* Ca2GdIr (Cmcm): HSE03 (remark: another spin order may be lower) total spin moment 7.28 μB/formula unit
* Nd2Pd2O7 (Fd-3m): r2SCAN (remark: 4f moments left out) net magnetic moment 0.00 μB/formula unit
* Fr4HgSb2 (R-3m): r²SCAN+rVV10 net moment m per formula unit 0.00 μ_B
* Mn3O2(SO4)2 (P-1): r2SCAN total magnetic moment 0.00 μB/formula unit
* Y2MnRu3Si4 (C222): HISS (remark: another spin order may be lower) magnetic moment per formula unit 3.22 μB
* TiCo2Be (Fm-3m): PBE magnetic moment per formula unit 0.00 μB
* IrNi6Ag (P4/mmm): HSE03 (remark: doubtful; another spin order may be lower) magnetic moment 6.11 μB/formula unit
* RbWOCl5 (P1): r²SCAN+rVV10 magnetic moment per formula unit 0.00 μB
* Pd4H3 (Cmmm): PBEsol magnetic moment 0.00 μB per formula unit
* monocalcium aluminate (CaAl2O4) (P4122): r2SCAN net magnetic moment 0.00 μB per formula unit
* ScAlB (P-3m1): r2SCAN net magnetic moment 0.34 μB per formula unit
* ScAlF6 (Fm-3m): r2SCAN magnetic moment 0.00 μB per formula unit
* In3GaP4 (I-42m): r2SCAN magnetic moment per formula unit 0.00 μB
* W3Mo (Fm-3m): r2SCAN total magnetic moment per formula unit 0.00 μB
* NbFeCoAl (F-43m): r2SCAN magnetic moment per formula unit 0.00 μB
* Fe2Co3 (R-3m): LDA (remark: not the ground state) magnetic moment 7.79 μB/formula unit
* Hf2MnIr (P4/mmm): r2SCAN magnetic moment per formula unit 0.00 μB
* CaCo (R-3m): r²SCAN+rVV10 net magnetic moment 0.00 μB/formula unit
* CaAu2Si2 (I4/mmm): r2SCAN total spin moment 0.00 μB per formula unit
* KPb12MoS14 (R-3): r2SCAN (remark: the magnetic order is undecided) net magnetic moment 3.00 μB per formula unit
* Rb3HTe (Pm-3m): r²SCAN+rVV10 magnetic moment 0.00 μB per formula unit
* BaMnSb2 (P4/nmm): PBE net moment 0.00 μB/formula unit
* RbLiZnS2 (I-4m2): r²SCAN+rVV10 magnetic moment 0.00 μB/formula unit
* Mg3H4O (R-3m): r²SCAN+rVV10 total magnetic moment 0.00 μB per formula unit